CrP2O7 (space group P21) / r²SCAN+U / electron DOS mass mde: 4.8 m₀ / effective DOS Nc (T = 300 K): 2.6e+20 per cm³ / gap to the next-higher conduction band in the same spin channel: 0.00 eV / ΔE from CBM to opposite-spin CBM: 1.92 eV / mh*: 5.9 m₀ / m*_DOS,h: 8.4 m₀
TaW (space group Cmme) / r2SCAN / real permittivity ε′ at 633 nm: -2.3 / dielectric loss factor ε″ at 633 nm wavelength: 22